Calculated properties

| crystal | symmetry | case | functional | remark | result |
|---|---|---|---|---|---|
| Li2MgSiS4 | #31 | - | DFT (r2SCAN) | - | energy above hull (E_hull) 0.0 meV atom⁻¹; crystal binding energy relative to isolated atoms 4.01 eV per atom; crystal density 2.00 g/cc |
| kyawthuite (BiSbO4) | - | 600 K | DFT (r2SCAN) | - | 50% thermal conductivity accumulation frequency 53 1/cm; 90% thermal conductivity accumulation frequency 377 1/cm |
| La8Ga6AlTl | #42 | - | DFT (PBEsol) | - | atomic volume 27 Å³ per atom |
| arsenopyrite-type RhP2 | P21/c | self-trapped hole | DFT (r2SCAN) | no self-trapped carrier was found | energy gain upon self-trapping 0.00 eV |
| Ag4SnP10 | #160 | - | hybrid DFT (HSE06) | - | computed E_gap 0.0 eV |
| BaZnSb2 | #129 | +2.4% biaxial (001) strain at constant perpendicular cell length | DFT (r2SCAN) | doubtful | density of states N(E) averaged over approximately EF ± 0.2 eV 0.120 states/eV per atom |
| CdBeS2 | #26 | holes | r²SCAN with spin–orbit coupling | - | largest ratio of power factor to scattering time at 600 K with a thermopower of at least 100 μV/K in magnitude 17 ×10¹⁰ W/(m K² s) |
| Pd3Zn4 | Immm | - | DFT (r2SCAN) | - | bulk modulus B0 150 GPa |
| Gd2CBr | #194 | - | DFT (r2SCAN) | without LO-TO splitting | highest Γ-point phonon frequency 385 1/cm |
| AgGaAl6 | P4/mmm | - | DFT (r2SCAN) | - | reflectance at a wavelength of 450 nm 90 %; reflectance at a wavelength of 550 nm 90 %; reflectance at a wavelength of 633 nm 91 %; reflectance at a wavelength of 650 nm 91 % |
| Sr3GeN3 | #148 | (01-12)-oriented surface, outermost layer Sr, subsurface N, from the bulk band edges | hybrid DFT (HSE06) | - | surface EA 2.4 eV |
| Sc2HfZrP4 | #10 | - | DFT (r2SCAN) | - | wavelength of the dip in R(λ) 670 nm; dip reflectivity R_dip 31 % |
| Na2PuZrTe4 | #10 | - | r²SCAN+rVV10 | - | average volume of sodium atoms by Bader partitioning 10.0 Å³; average volume of plutonium atoms by Bader partitioning 22.9 Å³; average volume of zirconium atoms by Bader partitioning 16.6 Å³; average volume of tellurium atoms by Bader partitioning 45.4 Å³ |
| diamond (001) with a gadolinium hexaboride overlayer | - | - | DFT (r2SCAN) | - | specific interfacial energy 4.14 J/m2 |
| BaCuF4 | #36 | - | DFT (r2SCAN) | - | energy separation to the next valence band of the same spin 0.00 eV |
| KNaLaNbO5 | #129 | Mg dopant on a La site (MgLa) | hybrid DFT (HSE06) | - | (−/+) defect level above the top of the valence band 1.42 eV; (−/+) defect level below the bottom of the conduction band 3.65 eV |
| ordered In0.5Al0.5P | #122 | ε_biax = -3% in the (001) plane | hybrid DFT (HSE06) | - | cell parameter a 5.515 Å; lattice constant c 11.66 Å; crystal density 3.815 g/cc; mean distance to the closest neighbouring atom 2.395 Å; min. In–1NN distance 2.523 Å; maximum first-shell bond length around indium 2.523 Å |
| ScCo2Zr | #225 | - | DFT (r2SCAN) | - | net spin moment 0.3 μB/atom |
| Hg7S5Se2 | #160 | - | DFT (r2SCAN) | - | frequency of the lowest Γ-point optical mode (negative values denote imaginary frequencies) 13.94 1/cm |
| I4/mmm Pt2Si(100) on Pnma BiCuS2(001) | - | - | r²SCAN+rVV10 with HSE06 band edges | this method failed a lab check: a barrier's change between two metals on one substrate | φBp 0.96 eV |
| Cu2FeAlO4 | #164 | - | hybrid DFT (HSE06) | - | computed E_gap 1.7 eV |
| La2MgCo2 | P4/mbm | - | DFT (r2SCAN) | - | lanthanum 5d density of states at the Fermi energy per eV per lanthanum atom 0.56; lanthanum 4f density of states at the Fermi energy per eV per lanthanum atom 0.070; cobalt 3d density of states at the Fermi energy per eV per cobalt atom 0.53 |
| L12 Ni3Si | - | under +6.75% shear between [110] and [001] | HSE12s | without LO-TO splitting | highest Γ-point phonon frequency 357 1/cm |
| Ga2Al5P4As3 | R3m | +0.5% biaxial strain in the (10-10) plane | hybrid DFT (HSE06) | - | lattice constant c 67.71 Å; crystal density 3.422 g/cc; mean distance to the closest neighbouring atom 2.395 Å; min. As–1NN distance 2.427 Å; maximum first-shell bond length around arsenic 2.465 Å; lattice strain Δd/d0 of the (10-10) planes -0.306 % |